Computed values

VPt2Al3 (space group P212121) by r2SCAN meta-GGA -> net magnetic moment μ 0.00 Bohr magnetons per atom